First-principles data

## monoclinic Mo3HgY4O16 (P2/c)
r2SCAN meta-GGA results
volume of the unit cell: 621.6 Å³
number of formula units Z: 2

## tetragonal Al4Co5Ge (P4/mmm)
DFT (PBEsol) results
unit cell volume (10 atoms): 113.6 Å³
volume per atom: 11.36 Å³